r2SCAN+rVV10 run on 45.2SnO2–19In2O3–35.7SiO2 glass (mol%) (remark: a learned potential made the glass; this method failed its lab check; its conductivities tend to be low) finished: thermal conductivity at 300 K from Allen-Feldman theory = 0.647 W/mK, thermal diffusivity (300 K) = 0.287 mm²/s
r2SCAN+rVV10 run on Si0.56Ca0.44O0.932N0.419 glass (remark: a learned potential made the glass; this method failed its lab check; its conductivities tend to be low) finished: thermal conductivity at 300 K from Allen-Feldman theory = 0.909 W/mK, thermal diffusivity (300 K) = 0.433 mm²/s